V3Fe2SiN (space group Fd-3m) was studied in r2SCAN meta-GGA, where its volumetric mass density equals 6.66 g/cc, its E_hull (compound itself excluded from the hull) equals 5 meV per atom, its energy of cohesion equals 5.36 eV per atom and its density of states at the Fermi level equals 0.50 per eV per atom.

Within HSE06+D3, SbTe7S16 (space group R-3m, rhombohedral) is found to have a volumetric mass density of 4.54 g/cc and an E_hull (compound itself excluded from the hull) of 150 meV per atom.